Task: estimate the PET-OMAD-S (machine-learned potential) result for LiRuIn2 (Fm-3m).
Answer: unit cell volume (Z = 4) 265.7 Å³

Task: estimate the r²SCAN result for Lu2Hf2O7 (C2/m).
Answer: unit cell volume (Z = 2) 343.2 Å³

Task: estimate the GGA-PBE result for LiY3Pd2Mg2 (R-3m).
Answer: unit cell volume (hexagonal axes, 24 atoms) 572.9 Å³

Task: estimate the r2SCAN+D4 result for Bi2Ge3Se6 (R3m).
Answer: unit cell volume (hexagonal axes, 33 atoms) 855.0 Å³

Task: estimate the rev-vdW-DF2 result for anatase-type zirconium oxide.
Answer: unit cell volume 174.9 Å³, number of formula units Z 4 and volume per atom 14.57 Å³

Q: What does r²SCAN give for VCuSi2 (P4/nmm)?
A: The unit cell volume is 100.2 Å³, the number of atoms in the cell is 8 and the volume per atom is 12.52 Å³.

Q: What does PET-OMat-S (machine-learned potential) give for ordered Ga1.5Al1.5As1.5Sb0.5Bi (Cm)?
A: The unit cell volume is 665.3 Å³ and the number of atoms in the cell is 24.

Q: What does optB86b-vdW give for SrPdSi (P63/mmc)?
A: The unit cell volume (Z = 2) is 139.9 Å³ and the volume per atom is 23.31 Å³.

Q: What does PET-OMAD-S (machine-learned potential) give for CGe3Si6 (Imm2)?
A: The unit cell volume (20 atoms) is 374.3 Å³ and the volume per atom is 18.72 Å³.

Task: estimate the GFN1-xTB (tight binding) result for Ge2SiC (P-6m2) (remark: doubtful: it relaxed to a cell whose proportions differ from the given one's by over 8%).
Answer: unit cell volume 105.6 Å³ and number of atoms in the cell 4

Task: estimate the PBE+U result for CaCuVF6 (P-31c).
Answer: unit cell volume (18 atoms) 252.4 Å³

Q: What does r²SCAN give for Sr2PtLi (Cm)?
A: The unit cell volume is 262.5 Å³, the number of formula units Z is 2 and the volume per atom is 32.81 Å³.

Task: estimate the GGA-PBE result for ZnGeAl (P4mm).
Answer: unit cell volume 54.56 Å³ and number of atoms in the cell 3

Task: estimate the r²SCAN result for CuMg3Zn2 (Amm2).
Answer: unit cell volume 210.1 Å³ and number of atoms in the cell 12

Q: What does HISS give for ordered HgSe0.4Te0.6 (R3m)?
A: The unit cell volume (hexagonal axes) is 966.7 Å³ and the number of atoms in the cell is 30.

Task: estimate the r²SCAN result for Ag5Cu3 (R-3m).
Answer: unit cell volume (hexagonal axes) 367.1 Å³ and number of formula units Z 3

Q: What does PET-OMat-S (machine-learned potential) give for BeCd4Te5 (I-4)?
A: The unit cell volume is 660.8 Å³ and the number of formula units Z is 2.

Task: estimate the r2SCAN+rVV10 result for SrPa2Cl11 (I4/mcm).
Answer: unit cell volume 1858 Å³ and number of formula units Z 4

Task: estimate the r²SCAN result for Ta2Rh6B (Fm-3m).
Answer: unit cell volume (Z = 4) 493.6 Å³

Q: What does rev-vdW-DF2 give for In2STe2 (C2/m)?
A: The unit cell volume (Z = 4) is 705.9 Å³ and the volume per atom is 35.30 Å³.

Q: What does GGA-PBEsol give for Pd4Te (Fdd2)?
A: The unit cell volume is 641.4 Å³, the number of formula units Z is 8 and the volume per atom is 16.04 Å³.

Task: estimate the HSE06+D3 result for Pt3S2Br2 (Immm).
Answer: unit cell volume 293.3 Å³ and number of atoms in the cell 14

Q: What does r2SCANh give for Y2TiWO8 (I-4)?
A: The unit cell volume (24 atoms) is 289.2 Å³ and the volume per atom is 12.05 Å³.

Task: estimate the r²SCAN result for PtNi5 (P-6m2).
Answer: unit cell volume 70.11 Å³, number of formula units Z 1 and volume per atom 11.68 Å³

Q: What does GGA-PBEsol give for Pt3Pd5 (I-4m2)?
A: The unit cell volume is 234.6 Å³ and the number of formula units Z is 2.

Q: What does SCAN give for InGaP2 (P3m1)?
A: The unit cell volume is 91.27 Å³, the number of formula units Z is 1 and the volume per atom is 22.82 Å³.

Task: estimate the GGA-PBE result for Pb2SnTi3O9 (P4/mmm).
Answer: unit cell volume (Z = 1) 186.5 Å³

Task: estimate the r²SCAN result for ordered Cd0.2Hg0.8S0.8Se0.2 (R3m).
Answer: unit cell volume (hexagonal axes) 797.7 Å³ and number of atoms in the cell 30

Q: What does r2SCAN+U give for RuWO4 (P21212)?
A: The unit cell volume is 126.0 Å³, the number of atoms in the cell is 12 and the volume per atom is 10.50 Å³.

Q: What does HSE give for FeNi2W (P4/mmm)?
A: The unit cell volume is 45.43 Å³ and the number of formula units Z is 1.

Task: estimate the r²SCAN result for cesium metaborate (R-3c).
Answer: unit cell volume (hexagonal axes) 1360 Å³ and number of atoms in the cell 72

Task: estimate the r²SCAN result for tetragonal LiMnO2 (I41/amd).
Answer: unit cell volume 293.1 Å³ and number of atoms in the cell 32